formula & space group & theory & result \\
\hline
Ta$_3$WO$_6$ & #146 & PBEsol & highest phonon frequency at q = 0 for the cell used in the calculation 609.8 cm-1 \\
Ba8Sb3As & Amm2 & SevenNet-l3i5 (machine-learned potential) & highest phonon frequency at q = 0 for the cell used in the calculation 105.7 cm-1; enthalpy of mixing ΔH$_{mix}$ from the I4/mmm end members Ba$_2$As and Ba$_2$Sb 4.323 meV/atom \\
Ga$_4$As$_3$P & #38 & PBEsol & highest phonon frequency at q = 0 for the cell used in the calculation 355.5 cm-1; enthalpy of mixing ΔH$_{mix}$ from the P42/mnm end members GaAs and GaP 5.590 meV/atom \\
tin telluride & #62 & LDA & highest phonon frequency at q = 0 for the cell used in the calculation 140.2 cm-1 \\